| Crystal | Space group | System | Functional | Remark | Result |
|---|---|---|---|---|---|
| ScOCl (scandium oxychloride) | Pmmn | vacancy on the O sublattice (V(O)) | DD-RSH-CAM | - | transition level ε(-/2-) measured from the VBM 7.36 eV; transition level ε(-/2-) measured down from the CBM 0.48 eV |
| Fr4H2S | I-42d | - | r2SCAN+rVV10 | - | E_above_hull 21 meV atom⁻¹; density 5.92 g/cm^3; heat of formation with spin-orbit effects included -0.623 eV/atom |
| SrPt3Ag2 | P6/mmm | - | r²SCAN | - | elastic constant C11 210 GPa; elastic constant C12 90.8 GPa; elastic constant C13 82.8 GPa; elastic constant C33 255 GPa; elastic constant C44 44.4 GPa |
| Ba2GeSe | Cmcm | - | r2SCAN+rVV10 | - | shear modulus 19.8 GPa; Young's modulus of elasticity 49.9 GPa; Poisson coefficient 0.26; density 5.07 g/cm^3; bulk modulus under hydrostatic loading 34.3 GPa; universal anisotropy index A^U 1.0 |
| Cl12H2Pb5 | P-1 | - | r2SCAN+rVV10 | - | mean Bader charge on lead atoms 1.36 e; mean Bader charge on hydrogen atoms 0.40 e; mean Bader charge on chlorine atoms -0.63 e |
| Er5Ni2Te2 | Cmcm | - | r²SCAN | - | ⟨V_Bader⟩(Er) 19.3 Å^3; ⟨V_Bader⟩(Ni) 22.1 Å^3; ⟨V_Bader⟩(Te) 38.0 Å^3 |
| Cu<sub>2</sub>O<sub>3</sub> | Fdd2, no. 43 | copper-site holmium | r2SCAN with HSE06 band edges | - | number of unpaired non-4f electrons (q = +1) 1; number of unpaired non-4f electrons (q = 0) 0.00 |
| BrFOSn2 | Cmme | +1.8% shear strain between [010] and [001] | r2SCAN+D3(BJ)-ATM | without LO-TO splitting | top zone-centre optical mode 430 cm^-1 |
| Bi3GaZr2 | P-4m2 | - | r²SCAN | - | ρλ along the worst axis 67.7 ×10⁻¹⁶ Ω m² |
| Cu2ScZn | Fm-3m | - | TM | - | mean atomic volume 14 A^3/atom |
| (110) Ba2Zn surface | I4/mmm | 14.3 Å film | LDA | doubtful: it includes the strain energy of another functional's geometry | surface energy γ 0.7 J m-2 |
| CoMnO4 | Pmc21 | - | r2SCAN+U+rVV10 | - | E_exf 22.0 meV/Å² |
| CuFe2Ni | Pmmm | - | r²SCAN | - | Fe atomic magnetic moment μ(Fe) 2.92 Bohr magnetons; Ni atomic magnetic moment μ(Ni) 0.80 Bohr magnetons; Cu atomic magnetic moment μ(Cu) 0.10 Bohr magnetons |
| Au4BaSi2 | Cmmm | - | r²SCAN | - | DOS(E_F) (with SOC) 0.37 per eV per atom |
| BrCs2F3Pd | Amm2 | - | HSE06 | - | computed band gap 3.5 eV |
| half-Heusler HoPtSb | - | - | r2SCAN + spin-orbit coupling | The undoped crystal's own electrons and holes change the coefficient by 10 μV/K or more up to 10¹⁹ per cm³ at 600 K and up to 10¹⁹ at 900 K, and the second set's often at heavier doping and lower temperature too. Those values hang on the gap, and on giving electrons and holes the same relaxation time. In the DFT code and without spin-orbit coupling, HSE06 gives these bands a gap of 0.74 eV | Seebeck coefficient α at 300 K without doping -162 μV K⁻¹; Seebeck coefficient α at 600 K without doping -33 μV K⁻¹; Seebeck coefficient α at 900 K without doping 20 μV K⁻¹ |